Computed values

Crystal & Space group & Functional & Result \\
\hline
CsCl-type RuSi & Pm$\bar{3}$m, #221 & r²SCAN & shear modulus 119 GPa; Young's modulus 313 GPa \\
Ta$_4$NbMo & C2/m, #12 & r²SCAN & shear modulus 56.9 GPa; Young's modulus 156 GPa; Poisson ratio 0.37; density 14.4 g/cm³; hydrostatic bulk modulus 207 GPa; universal anisotropy index 0.28 \\